DFT results

When Nb2Ni (space group P4/nmm) is calculated with r²SCAN, the cell volume V is 93.29 Å³ and the number of atoms in the cell is 6.
When tetragonal Ni4 Pd3 Pt1 (space group I4/mmm) is calculated with r²SCAN, the cell volume V (Z = 2) is 207.4 Å³ and the volume per atom is 12.96 Å³.
We ran CHGNet 0.3.0 (machine-learned potential) on monoclinic O7 Si2 V1 Zr1 (space group C2) and found that its cell volume V is 267.5 Å³, its number of formula units Z is 2 and its volume per atom is 12.16 Å³.
When SrLi4CTe (space group R3m) is calculated with PET-OMAD-S (machine-learned potential), the cell volume V (hexagonal axes) is 364.5 Å³, the number of formula units Z is 3 and the volume per atom is 17.36 Å³.
We ran PBE on hexagonal chromium monosilicide (CrSi) (space group P6_3/mmc) and found that its cell volume V (4 atoms) is 69.61 Å³.
When hexagonal Ga1 Hg1 La1 (space group P6_3/mmc) is calculated with r2SCAN+D3(BJ), the cell volume V (Z = 2) is 150.3 Å³.
When ZrCoP (space group P63/mmc) is calculated with r²SCAN, the cell volume V is 87.72 Å³ and the number of atoms in the cell is 6.
We ran HSE06 on C49 titanium disilicide and found that its cell volume V (Z = 4) is 168.0 Å³.
When trigonal Mo4 Ta1 Ti1 (space group P-3m1) is calculated with GAM, the cell volume V (Z = 1) is 96.82 Å³.
We ran r²SCAN on cubic Bi1 Cl6 K3 (space group Fm-3m) and found that its cell volume V is 1416 Å³, its number of formula units Z is 4 and its volume per atom is 35.41 Å³.
When tetragonal Ag2 Lu1 (space group I4/mmm) is calculated with PET-OMAD-S (machine-learned potential), the cell volume V is 118.3 Å³, the number of atoms in the cell is 6 and the volume per atom is 19.72 Å³.
When PuNi (space group Cmcm) is calculated with r²SCAN, the cell volume V is 156.9 Å³ and the number of formula units Z is 4.
We ran r²SCAN on orthorhombic Al2 Ca1 Ni1 (space group Cmcm) and found that its cell volume V is 297.1 Å³, its number of formula units Z is 4 and its volume per atom is 18.57 Å³.
We ran PBE on tetragonal La1 Mn9 P4 (space group I4/mcm) and found that its cell volume V is 686.6 Å³, its number of formula units Z is 4 and its volume per atom is 12.26 Å³.
We ran r2SCAN+U on orthorhombic Cl7 Cs3 Ni2 (space group Cmmm) and found that its cell volume V is 719.5 Å³ and its number of formula units Z is 2.
When orthorhombic Ge1 Sc2 Se1 (space group Cmcm) is calculated with SOGGA11, the cell volume V is 325.1 Å³ and the number of atoms in the cell is 16.